Compound; Space group; Method; Result
HSi; P3̄m1; rev-vdW-DF2; unit-cell volume (4 atoms) 64.96 Å³
Hf3N; P6322; PET-OMat-S (machine-learned potential); "unit cell volume (8 atoms) 139.6 Å³; volume per atom 17.45 Å³"
Fe₅Ni₃PdPt; P4mm; DFT-PBEsol; unit cell volume (10 atoms) 118.6 Å³
GaH₅Sr; P2₁; DFT (LDA); "cell volume 153.2 Å³; number of formula units Z 2"
Bi₂Ca₃O₁₂Pb₂; P3̄1c; r2SCAN+rVV10; "cell volume V 542.3 Å³; number of atoms in the cell 38"
witherite (barium carbonate); -; vdW-DF-cx; "cell volume 298.6 Å³; number of formula units Z 4"
Mn3N2; P63/mmc; DFT-r2SCAN; unit cell volume (10 atoms) 116.7 Å³
CaEuP2; P-62m; r2SCAN+rVV10; "unit cell volume 296.6 Å³; number of atoms in the cell 12"
Ga₂In; I4/mmm; DFT-PBEsol; "volume of the conventional unit cell (Z = 2) 123.1 Å³; volume per atom 20.52 Å³"
EuPb3; Pm-3m; DFT-r2SCAN; unit cell volume (Z = 1) 120.0 Å³
Al₂BaGa₂Sr; P4mm; PET-OMat-S (machine-learned potential); unit cell volume (6 atoms) 163.0 Å³
NaS₄SnY; P2/c; HSEsol; conventional cell volume (14 atoms) 343.1 Å³